Calculated properties

Calculations on Ti3VW2Rh3Ga3 (space group Imm2, no. 44) with GGA-PBEsol (remark: not the ground state) yield a ΔH_mix relative to TiVRhGa (F-43m) and TiWRhGa (F-43m) of 9.531 meV/atom, a polycrystalline Poisson's ratio ν (Hill average) of 0.341, a speed of sound (longitudinal, polycrystalline) of 5.253 km s⁻¹, a vt (polycrystal) of 2.582 km s⁻¹ and a θD^el of 354.4 K.